First-principles data

DFT (r2SCAN) gives Ca2Ni2Sn [C2/c] a wavelength of the reflectance dip of 420 nm and a reflectance at the dip minimum of 45 %.

MS2 predicts that BaMgBiTaO6 [F-43m] has a calculated electronic band gap of 1.49 eV.

r2SCAN + spin-orbit coupling predicts that FeCo2Pd6 [C2/m] has a magnetocrystalline anisotropy energy per unit volume of 0.66 MJ/m³, a magnetic anisotropy energy (MAE) of 0.17 meV per magnetic atom, a μ₀H_a of 2.0 T, a dimensionless magnetic hardness (κ) of 1.08, an upper limit of the energy product of 141 kJ/m³ and a spin magnetisation of 0.84 T.

DFT (LDA) gives Cu2Se3 [R-3m] (keeping the Cu2Te3 lattice) an average DOS within approximately ±0.2 eV of the Fermi level of 0.575 states/eV per atom.

DFT (r2SCAN) gives a neutral Ag vacancy in LaAgAl [Pnma] (Ag-rich) (remark: ends as Al on Ag's site beside a vacancy of Al) a defect formation energy of 0.88 eV.

r2SCAN+rVV10 gives La3As2O [Pnma] a minimum lanthanum–oxygen bond distance d_min of 2.35 angstrom and a minimum lanthanum–arsenic bond distance d_min of 3.03 angstrom.

optB88-vdW gives Ga3Al2N4P [R3m] ((10-10) biaxial strain, ε = -1%) an average DOS within approximately ±0.2 eV of the Fermi level of 0.061 states/eV per atom.

DFT-PBEsol gives La2Ni3Ge [P-6m2] ((0001) biaxial strain, ε = -0.5%) (remark: without LO-TO splitting) a highest Γ-point phonon frequency of 257 1/cm.

DFT (r2SCAN) gives La2GeO2S3 [Pnma] a pressure coefficient of the band gap dE_g/dP of -9.9 meV/GPa, a calculated dE_g/d ln V of 0.72 eV, a calculated derivative of the smallest direct gap with respect to ln V of -1.13 eV and a bulk modulus (K) of 72.8 GPa.

r2SCAN+rVV10 gives the (010) surface of SrSn2O3 [Pcca] (ending in 2 Sn over 3 O, from the bulk band edges) a VBM depth below vacuum of 5.61 eV.

DFT (r2SCAN) gives Ba4InIrO8 [Cmmm] an Ir a-axis RMS displacement at 298 K of 0.055 angstrom, a root mean square displacement (RMSD) of Ir along the crystallographic b axis at 298 K of 0.065 angstrom, a square root of the c-axis mean-square displacement (MSD) of Ir at 298 K of 0.055 angstrom, an O a-axis RMS displacement at 298 K of 0.102 angstrom, a root mean square displacement (RMSD) of O along the crystallographic b axis at 298 K of 0.097 angstrom and a square root of the c-axis mean-square displacement (MSD) of O at 298 K of 0.104 angstrom.

PBE0 gives Cs3RbPb5Po(CO3)4F4 [R3m] a mean atomic volume of 20.4 Å^3/atom.

PBEsol+DMFT at 600 K with a fixed double counting predicts that CoGaNb4Te4 [Ibam] (double counting: fixed, bands: pbesol, kelvin: 600) has a percentage of magnetic-ion-derived states at the poorer edge of the DMFT gap E_g, reported as 0 if E_g is zero or set by a wide band of 0.00 %.

DFT (r2SCAN) predicts that A15 Nb3Sn [Pm-3n] (-2% uniaxial strain along [111]) (remark: doubtful) has an energy difference ΔE with respect to the unstrained lattice of 1.284 meV per atom.

r2SCAN+rVV10 predicts that KAsSe2 [Cc] has a minimum arsenic–selenium bond distance d_min of 2.30 angstrom and a minimum potassium–selenium bond distance d_min of 3.18 angstrom.

DFT (r2SCAN) predicts that CaAs2P [P-1] has a volume-specific absorption cross-section σ_abs/V of a small sphere in H₂O (400–700 nm) of 6.4 μm²/μm³ and a volume-specific absorption cross-section σ_abs/V of a small sphere in H₂O (700–1350 nm) of 1.3 μm²/μm³.

DFT (r2SCAN) predicts that K2OsO2Cl4 [I4/mmm] has a ρ of 3.44 g/cm3. In the lab, it shows a density of 3.42 g/cm³.

r2SCAN+U gives MnV5O12 [C2] a pressure coefficient of the band gap dE_g/dP of -30.2 meV/GPa, a calculated dE_g/d ln V of 1.93 eV, a calculated derivative of the smallest direct gap with respect to ln V of 1.52 eV, a log-log slope of magnetic moment versus volume of -0.12 and a bulk modulus (K) of 63.9 GPa.

HSE06 + spin-orbit coupling predicts that the interface of ZnxCd1−xSe (x = 0.25) with Zn0.625Cd0.375Se0.6875Te0.3125 grown on Hg0.1875Mg0.8125Se(001) has a conduction band offset ΔE_c (positive if lower in Zn0.25Cd0.75Se) of 0.360 eV, a valence band offset ΔE_v (positive if lower in Zn0.625Cd0.375Se0.6875Te0.3125) of -0.378 eV, a calculated E_g(Zn0.25Cd0.75Se) of 1.530 eV and a calculated E_g(Zn0.625Cd0.375Se0.6875Te0.3125) of 1.512 eV.

r2SCAN + spin-orbit coupling predicts that BaP2 [P21/c] (remark: The undoped crystal's own electrons and holes change the coefficient by 10 μV/K or more up to 10¹⁸ per cm³ at 600 K and up to 10¹⁹ at 900 K, and the second set's often at heavier doping and lower temperature too. Those values hang on the gap, and on giving electrons and holes the same relaxation time. r2SCAN usually makes a gap too narrow. HSE06 gives these bands a gap of 1.12 eV) has a S (undoped, highest-σ direction, 600 K) of -308 μV/K, a S (undoped, highest-σ direction, 900 K) of -180 μV/K, a Seebeck coefficient S of the undoped material at 600 K along the axis of second-highest conductivity of -305 μV/K, a Seebeck coefficient S of the undoped material at 900 K along the axis of second-highest conductivity of -252 μV/K, an intrinsic thermopower along the third most conductive direction at 600 K of -38 μV/K and an intrinsic thermopower along the third most conductive direction at 900 K of -75 μV/K.

r2SCAN+rVV10 with HSE06 band edges predicts that a Mg vacancy in MgCd4Te5 [I-4m2] (remark: further charges may be stable) has a 300 K emission peak width (FWHM) for capture of a CBM electron by the -1 charge state of 0.33 eV.

GW (G0W0 from r2SCAN) gives Sc2S3 [R-3c] a calculated electronic band gap of 3.07 eV. When Sc2S3 (Fddd) is measured, the band gap is 2.8 eV.

DFT (r2SCAN) predicts that KBS2O8 [P4/ncc] has a lattice vibrational free energy at 50 K of 104 meV per atom, a lattice vibrational free energy at 100 K of 102 meV per atom, a lattice vibrational free energy at 200 K of 94 meV per atom, a lattice vibrational free energy at 298 K of 80 meV per atom, a lattice vibrational free energy at 600 K of 9 meV per atom and a lattice vibrational free energy at 1000 K of -134 meV per atom.

DFT (r2SCAN) predicts that Ca5YAg6 [Cmmm] has an elastic constant C44 of 19.3 GPa, an elastic constant C55 of 20.8 GPa and an elastic constant C66 of 15.7 GPa.